DFT results

1. ScPS4 (P-1): r2SCAN+rVV10 density 2.57 g/cm³, energy above competing phases -49 meV/atom, cohesive energy 4.44 eV/atom
2. Li3BP2O8 (P-1): r2SCAN meta-GGA density 2.64 g/cm³, energy above competing phases 12 meV/atom, cohesive energy 5.42 eV/atom [experimental value: density 2.637 g/cm³ (triclinic, X-ray density)]
3. Sc2Fe3Co (R-3m): r2SCAN meta-GGA density 6.05 g/cm³, energy above competing phases -19 meV/atom, cohesive energy 4.71 eV/atom, states at Fermi level 0.32 per eV per atom
4. PtOsTb7 (Cc): r2SCAN meta-GGA density 9.82 g/cm³, energy above competing phases 13 meV/atom, states at Fermi level 0.94 per eV per atom
5. CoNiBa2O6 (C2/m): r2SCAN+U density 6.10 g/cm³, energy above competing phases 1 meV/atom
6. Ag2Te (Pn-3m): DFT (PBE) density 5.03 g/cm³, energy above competing phases 116 meV/atom, cohesive energy 2.43 eV/atom [experimental value: Ag2Te (P21/c): cohesive energy 2.82 eV per atom (heats of formation); Ag2Te (hessite, P21/c): density 8.5 g/cm³]
7. W2Sr3O8F2 (P-1): r2SCAN meta-GGA density 5.83 g/cm³, energy above competing phases 48 meV/atom, cohesive energy 6.17 eV/atom
8. Cs2PdBr4 (I4/mmm): r2SCAN+rVV10 density 4.03 g/cm³, energy above competing phases 23 meV/atom, cohesive energy 3.07 eV/atom
9. Mn3P4 (C2/m): r2SCAN meta-GGA density 5.03 g/cm³, energy above competing phases 68 meV/atom, cohesive energy 3.76 eV/atom, states at Fermi level 0.31 per eV per atom
10. Rb3Cd4In6 (I4/mmm): r2SCAN+rVV10 density 5.24 g/cm³, cohesive energy 1.87 eV/atom, states at Fermi level 0.447 per eV per atom
11. ordered Hg0.5Mg0.5S (R3m): DFT (PBEsol) density 5.008 g/cm³, mean distance to the nearest neighbour 2.474 Å, lattice constant a 4.097 Å, lattice constant c 19.78 Å, mean distance from the Mg site to its 4 nearest neighbours 2.460 Å
12. CuPt2Li (Cmmm): r2SCAN meta-GGA density 14.33 g/cm³, cohesive energy 4.59 eV/atom, states at Fermi level 0.68 per eV per atom
13. Fe2Mn2CrB5 (Cmcm): DFT (PBE) density 6.59 g/cm³, energy above competing phases 15 meV/atom, cohesive energy 5.74 eV/atom, states at Fermi level 0.60 per eV per atom
14. BiAgOS (Pcca): r2SCAN+rVV10 density 8.51 g/cm³, energy above competing phases -8 meV/atom, cohesive energy 3.67 eV/atom
15. ZnNiMn2 (Fm-3m): r2SCAN meta-GGA density 7.39 g/cm³, cohesive energy 3.33 eV/atom, states at Fermi level 0.43 per eV per atom
16. Al4InIrSc (P4/mmm): r2SCAN meta-GGA density 6.11 g/cm³, cohesive energy 4.64 eV/atom, states at Fermi level 0.26 per eV per atom
17. filled skutterudite Fe4PrP12: r2SCAN meta-GGA density 5.16 g/cm³, energy above competing phases 14 meV/atom, states at Fermi level 0.38 per eV per atom
18. GaRb3Te3 (P6_3/m): r2SCAN meta-GGA density 3.37 g/cm³, energy above competing phases 53 meV/atom, cohesive energy 2.71 eV/atom
19. ZrAsTe (Immm): r2SCAN+rVV10 density 7.13 g/cm³, energy above competing phases -9 meV/atom, cohesive energy 4.86 eV/atom, states at Fermi level 0.09 per eV per atom
20. Bi2Pb2Te5 (P-3m1): r2SCAN+rVV10 density 7.70 g/cm³, cohesive energy 2.95 eV/atom, states at Fermi level 0.07 per eV per atom [experimental value: Bi2Pb2Te5 (Pb2Bi2Se5 type, P-3m1): density 8.1 g/cm³ (film, from lattice parameters, electron diffraction)]
21. MnCuP (Fddd): r2SCAN+rVV10 density 5.78 g/cm³, energy above competing phases 23 meV/atom, cohesive energy 4.08 eV/atom
22. Heusler InNi2Mg (Fm-3m): r2SCAN meta-GGA density 7.44 g/cm³, cohesive energy 3.54 eV/atom, states at Fermi level 0.57 per eV per atom
23. KH3Se2 (Cm): r2SCAN meta-GGA density 2.36 g/cm³, energy above competing phases 44 meV/atom, cohesive energy 2.53 eV/atom
24. ReAl2N4 (I-4): r2SCAN meta-GGA density 5.45 g/cm³, energy above competing phases 327 meV/atom
25. NaCuZrS3 (Pnma): r2SCAN meta-GGA density 3.87 g/cm³, energy above competing phases -17 meV/atom, cohesive energy 4.67 eV/atom
26. ThYCTe (R3m): r2SCAN meta-GGA density 8.05 g/cm³, energy above competing phases 22 meV/atom, cohesive energy 6.01 eV/atom, states at Fermi level 0.60 per eV per atom
27. OsPS (P2_1/c): r2SCAN+rVV10 density 9.19 g/cm³, energy above competing phases -83 meV/atom, cohesive energy 5.72 eV/atom [experimental value: density 9.24 g/cm³ (arsenopyrite type, 298 K, X-ray density)]
28. Ru2CaB2 (Fddd): r2SCAN meta-GGA density 6.06 g/cm³, cohesive energy 5.81 eV/atom, states at Fermi level 0.51 per eV per atom
29. kotoite-type Mn3B2O6: r2SCAN+U density 4.06 g/cm³, energy above competing phases -13 meV/atom [experimental value: density 4.09 g/cm³ (jimboite, calculated from X-ray cell)]
30. CsIO2F4 (P-1): r2SCAN+rVV10 density 4.42 g/cm³, energy above competing phases 97 meV/atom, cohesive energy 3.05 eV/atom
31. PbPtRh3Sb3 (P3m1): r2SCAN meta-GGA density 11.24 g/cm³, energy above competing phases 39 meV/atom, cohesive energy 4.49 eV/atom, states at Fermi level 0.49 per eV per atom
32. Ga4NiCuS8 (P1): r2SCAN meta-GGA density 3.84 g/cm³, energy above competing phases 60 meV/atom, cohesive energy 3.78 eV/atom